Simulation summary

Formula	Symmetry	System	Method	Remark	Result
Ti4CoGa3	Pmm2	-	r²SCAN	-	formation energy -0.42 eV per atom
triclinic PbMnNpO5	P-1	-	HSE06	-	sizes of the largest moments within atomic spheres (Mn) 4.01 μB; sizes of the largest moments within atomic spheres (Np) 1.13 μB
orthorhombic MgZn5Al	Pnma	-	r²SCAN	-	volume 15.7 Å³ per atom
tetragonal Sr2IrPt3Al4	P-4m2	-	r²SCAN	-	superconducting temperature at other mu star (0.10) 0.15 K; superconducting temperature at other mu star (0.16) 0.00 K
triclinic C12H12N2O2	P-1	pressurized to 3 GPa	B3PW91	-	calculated smallest direct gap 2.453 eV
tetragonal germanium tetrachloride	I-42m	pressurized to 6 GPa	LDA	-	calculated band gap 3.42 eV
BiCuO3	Pnma	at 600 K	r²SCAN	-	frequency below which heat is carried (50%) 44 cm-1; frequency below which heat is carried (90%) 276 cm-1
orthorhombic Sc2Ni4Al3	Cmce	Al 2p core level, reference: aluminium, in space group 225	r²SCAN	-	binding energy from the Fermi level 71.55 eV; binding energy shift -1.15 eV; initial state part of the shift -1.33 eV; screening part of the shift 0.19 eV
triclinic RbZnBP2O8	P-1	temp. 600 K	r²SCAN	-	cubic forces at classical thermal displacements percent of harmonic 19; four phonon percent of heat carrying phonons scattering 28; tunnelling percent of conductivity 55
hexagonal Sc6AlSn2	P-62m	-	r²SCAN	-	states at the Fermi level 0.50 per eV per atom
orthorhombic AgZn	Cmmm	-	r²SCAN	-	nearest neighbours (Zn–Zn) 2.67 Å; nearest neighbours (Ag–Zn) 2.73 Å
hexagonal Hf2N2Se	P6_3/mmc	missing selenium atom	r2SCAN with HSE06 band edges	further charges may be stable	transition level above valence band (+2/+1) 1.08 eV; transition level below conduction band (+2/+1) 0.39 eV; transition level above valence band (+1/0) 1.44 eV; transition level below conduction band (+1/0) 0.03 eV
monoclinic BaLa4Cr4TiO15	C2/c	-	r2SCAN+U	-	field gradient Vzz (Ba) -2.38 ×10²¹ V/m²; field gradient's asymmetry (Ba) 0.05; quadrupole coupling size (Ba) 13.6 MHz; highest NQR line (Ba) 6.80 MHz; field gradient Vzz (Ti) -3.11 ×10²¹ V/m²; field gradient's asymmetry (Ti) 0.45
tetragonal ZrNiGe2	P4/nmm	-	PBEsol	-	density of states within about 0.2 eV of the Fermi level 0.614 states/eV per atom
monoclinic RbTiIBr4	C2/m	-	r2SCAN+rVV10	-	mean Bader charge (Rb) 0.86 e; mean Bader charge (Ti) 1.88 e; mean Bader charge (I) -0.57 e; mean Bader charge (Br) -0.54 e
rhombohedral ScInSe2	R3m	-	r2SCAN+rVV10	-	shear modulus 25.9 GPa; Young's modulus 65.7 GPa; Poisson ratio 0.27; density 5.26 g/cm³; hydrostatic bulk modulus 46.7 GPa; universal anisotropy index 0.15